Computed values

## CoPd3As2 (Ibam)
r2SCAN results
energy above hull: 39 meV/atom
cohesive energy: 4.08 eV/atom
states at Fermi level: 0.38 per eV per atom
unenhanced Sommerfeld coefficient: 5.40 mJ/(mol K²)
density: 9.71 g/cm³

## Ti2PtCu (P4/mmm)
r2SCAN results
energy above hull: 61 meV/atom
cohesive energy: 5.29 eV/atom
states at Fermi level: 0.84 per eV per atom
unenhanced Sommerfeld coefficient: 7.92 mJ/(mol K²)
density: 9.94 g/cm³
formation energy with spin-orbit coupling: -0.551 eV/atom

## Ca2Pt2Au (C2/c)
r2SCAN results
energy above hull: 34 meV/atom
cohesive energy: 4.71 eV/atom
states at Fermi level: 0.26 per eV per atom
unenhanced Sommerfeld coefficient: 3.10 mJ/(mol K²)
density: 10.42 g/cm³
formation energy with spin-orbit coupling: -0.893 eV/atom

## V2NiIr9 (P4/mmm)
r2SCAN results
energy above hull: 29 meV/atom
cohesive energy: 6.85 eV/atom
states at Fermi level: 0.86 per eV per atom
unenhanced Sommerfeld coefficient: 24.2 mJ/(mol K²)
density: 19.1 g/cm³
formation energy with spin-orbit coupling: -0.345 eV/atom

## SmPO4 (P6422)
r2SCAN results
vibrational entropy (50 K): 7.8 J/(mol K)
vibrational entropy (100 K): 29.4 J/(mol K)
vibrational entropy (200 K): 73.2 J/(mol K)
vibrational entropy (298 K): 109.2 J/(mol K)
vibrational entropy (600 K): 190.8 J/(mol K)
vibrational entropy (1000 K): 260.4 J/(mol K)

## Cu17In2 (R-3m)
r2SCAN results
energy above hull: 82 meV/atom
cohesive energy: 3.67 eV/atom
states at Fermi level: 0.32 per eV per atom
unenhanced Sommerfeld coefficient: 14.2 mJ/(mol K²)
density: 8.85 g/cm³

## amorphous Zn53Sn39Ga8 oxide
r2SCAN+rVV10 results
remark: a learned potential made the glass
vibrational entropy at 300 K: 2.57 k_B per atom
zero-point energy: 63.6 meV/atom

## Sc3Zn3N (Fd-3m)
r2SCAN results
energy above hull: 0.0 meV/atom
cohesive energy: 3.96 eV/atom
states at Fermi level: 0.41 per eV per atom
unenhanced Sommerfeld coefficient: 6.79 mJ/(mol K²)
density: 5.31 g/cm³

## KRe7O17(PO4)2 (Cm)
r2SCAN results
energy above hull: 8 meV/atom
cohesive energy: 5.66 eV/atom
states at Fermi level: 0.26 per eV per atom
unenhanced Sommerfeld coefficient: 21.7 mJ/(mol K²)
density: 6.45 g/cm³
formation energy with spin-orbit coupling: -1.896 eV/atom

## Nb3Pt4Ga2 (C2/m)
r2SCAN results
energy above hull: 0.0 meV/atom
cohesive energy: 6.05 eV/atom
states at Fermi level: 0.31 per eV per atom
unenhanced Sommerfeld coefficient: 6.66 mJ/(mol K²)
density: 14.13 g/cm³
formation energy with spin-orbit coupling: -0.738 eV/atom

## NbW2Mo (Fm-3m)
PBEsol+DMFT results
electronic heat capacity coefficient γ: 4.792 mJ/(mol K²)

## tau4-FeAl3Si2 (Pbcn), temperature: 300
self-consistent phonons (a learned potential corrected by r2SCAN, on DFT's structure as the potential relaxed it when warm) results
vibrational entropy at 300 K by SCPH in a potential corrected to r2SCAN: 129.6 J/(mol K)
temperature from which it is stable by SCPH in a potential corrected to r2SCAN: 0.0 K
anharmonicity σ, without zero-point motion, at 300 K by SCPH in a potential corrected to r2SCAN: 0.19

## SrCo2In9 (P6/mmm), element: Sr
a learned potential, harmonic, at constant volume, without any electrons' part, on a structure that the potential relaxed and DFT didn't results
harmonic heat capacity at 298 K by a learned potential: 289 J/(mol K)

## Ca2ZrPd9 (P4/mmm)
r2SCAN results
energy above hull: 22 meV/atom
cohesive energy: 4.54 eV/atom
states at Fermi level: 0.51 per eV per atom
unenhanced Sommerfeld coefficient: 14.3 mJ/(mol K²)
density: 9.34 g/cm³

## VGe2 (I4/mmm)
PBEsol+DMFT results
electronic heat capacity coefficient γ: 3.645 mJ/(mol K²)

## GaAlAsSb (Pmm2)
PBEsol results
lowest optical phonon at the zone centre (negative if imaginary): 62.63 cm⁻¹
mean linear thermal expansion coefficient at 300 K: 5.044 10⁻⁶/K
mean Grüneisen parameter at 300 K: 0.615
heat capacity at constant pressure at 300 K: 92.36 J/(mol K)
entropy at 298.15 K: 134.16 J/(mol K)

## Pd5PtAl2 (Pbam)
r2SCAN results
energy above hull: 50 meV/atom
cohesive energy: 4.79 eV/atom
states at Fermi level: 0.75 per eV per atom
unenhanced Sommerfeld coefficient: 14.16 mJ/(mol K²)
density: 11.15 g/cm³
formation energy with spin-orbit coupling: -0.618 eV/atom

## ordered CaSe0.5S0.5 (P4/mmm)
r2SCAN results
isochoric heat capacity (50 K): 11.4 J/(mol K)
isochoric heat capacity (100 K): 30.4 J/(mol K)
isochoric heat capacity (200 K): 43.6 J/(mol K)
isochoric heat capacity (298 K): 46.8 J/(mol K)
isochoric heat capacity (600 K): 49.2 J/(mol K)
isochoric heat capacity (1000 K): 49.6 J/(mol K)

## Hf2NbRu5B2 (P4/mbm)
r2SCAN results
energy above hull: 0.0 meV/atom
cohesive energy: 7.01 eV/atom
states at Fermi level: 0.29 per eV per atom
unenhanced Sommerfeld coefficient: 6.8 mJ/(mol K²)
density: 11.88 g/cm³
formation energy with spin-orbit coupling: -0.714 eV/atom

## SrMg2Ir2B (P4/mmm)
r2SCAN results
energy above hull: 85 meV/atom
cohesive energy: 4.70 eV/atom
states at Fermi level: 0.47 per eV per atom
unenhanced Sommerfeld coefficient: 6.66 mJ/(mol K²)
density: 7.89 g/cm³
formation energy with spin-orbit coupling: -0.400 eV/atom

## Hf2FeCo6 (C2/m)
PBEsol+DMFT results
electronic heat capacity coefficient γ: 97.92 mJ/(mol K²)

## Zn(BF4)2 (C2/c)
r2SCAN+rVV10 results
vibrational entropy (50 K): 31 J/(mol K)
vibrational entropy (100 K): 79 J/(mol K)
vibrational entropy (200 K): 164 J/(mol K)
vibrational entropy (298 K): 231 J/(mol K)
vibrational entropy (600 K): 383 J/(mol K)
vibrational entropy (1000 K): 512 J/(mol K)

## orthorhombic SiAs2 (Pbam)
r2SCAN+rVV10 results
vibrational entropy (50 K): 10.2 J/(mol K)
vibrational entropy (100 K): 29.4 J/(mol K)
vibrational entropy (200 K): 63.3 J/(mol K)
vibrational entropy (298 K): 88.5 J/(mol K)
vibrational entropy (600 K): 137.4 J/(mol K)
vibrational entropy (1000 K): 174.9 J/(mol K)

## Ta5Mo2 (I4/mmm)
PBEsol+DMFT results
electronic heat capacity coefficient γ: 16.856 mJ/(mol K²)